Simulation summary

Sr2Fe2OSe2F2 (I4/mmm), hydrogen interstitial defect by DFT (r2SCAN) -> H binding energy (one added atom) -1.04 eV, relaxation volume of one H interstitial 11.1 Å³, net spin moment change of the simulation cell after inserting one hydrogen atom 1 μB
CrRuRh2InAs12 (P-1), hydrogen interstitial defect by DFT (r2SCAN) -> H binding energy (one added atom) -0.57 eV, relaxation volume of one H interstitial 2.9 Å³, net spin moment change of the simulation cell after inserting one hydrogen atom -0.72 μB
BiIn4Te3 (R-3m), interstitial H by r²SCAN+rVV10 (remark: in a cell of 24 atoms) -> H binding energy (one added atom) -0.83 eV, relaxation volume of one H interstitial 12.2 Å³
LiScTe2 (R-3m), hydrogen interstitial defect by DFT (r2SCAN) -> H binding energy (one added atom) -1.54 eV, relaxation volume of one H interstitial 0.2 Å³, net spin moment change of the simulation cell after inserting one hydrogen atom 0.00 μB
Ta2NbB6 (P-3m1), interstitial H by DFT (r2SCAN) -> H binding energy (one added atom) -0.46 eV, relaxation volume of one H interstitial 1.2 Å³, net spin moment change of the simulation cell after inserting one hydrogen atom 0.00 μB
La6Pt4Sn3 (I4/mcm), hydrogen interstitial defect by DFT (r2SCAN) -> H binding energy (one added atom) 0.84 eV, relaxation volume of one H interstitial -7.1 Å³, net spin moment change of the simulation cell after inserting one hydrogen atom 0.00 μB
Y6Nb3C8 (P-31m), interstitial H by DFT (r2SCAN) -> H binding energy (one added atom) 1.40 eV, relaxation volume of one H interstitial -1.4 Å³, net spin moment change of the simulation cell after inserting one hydrogen atom -0.85 μB